{"formula": "LaScNpO₆", "sg": "P-31c", "xc": "r2SCAN meta-GGA", "distance to the convex hull [meV/atom]": 15, "cohesive energy Ec [eV per atom]": 6.77, "density ρ [g/cc]": 6.36, "formation energy E_f calculated with spin–orbit coupling (SOC) [eV per atom]": -3.537}